Computed values

Compound & Symmetry & Functional & Result \\
\hline
tetragonal Pt$_4$Co & I4/m, tetragonal & EAM (force field) & unit cell volume (Z = 2) 141.6 Å³ \\
orthorhombic NaCuS & Pnma, orthorhombic & r2SCAN meta-GGA & unit cell volume 267.5 Å³; number of formula units Z 4 \\
cubic MnIrCoPb & F-43m, cubic & TPSS & volume of the unit cell 244.0 Å³; number of formula units Z 4 \\
tetragonal ZrV$_2$Ru$_3$ & P4/mmm, tetragonal & r2SCAN+SOC & cell volume (Z = 1) 88.59 Å³ \\
rhombohedral GeSb$_2$Se$_2$Te$_2$ & R3m, rhombohedral & rVV10 & cell volume V (hexagonal axes, 21 atoms) 629.3 Å³; volume per atom 29.96 Å³ \\
sellaite (MgF$_2$) & - & r2SCAN meta-GGA & volume of the conventional unit cell 65.10 Å³; number of atoms in the cell 6; volume per atom 10.85 Å³ \\
rhombohedral SrMgPd$_2$Ga$_4$ & R-3m, rhombohedral & r2SCAN meta-GGA & unit cell volume (hexagonal axes, Z = 3) 473.5 Å³ \\
monoclinic Cd$_3$Hg$_5$Be$_2$S$_2$Te$_8$ & Pm, monoclinic & PET-OMAD-S (machine-learned potential) & cell volume V 599.3 Å³; number of formula units Z 1 \\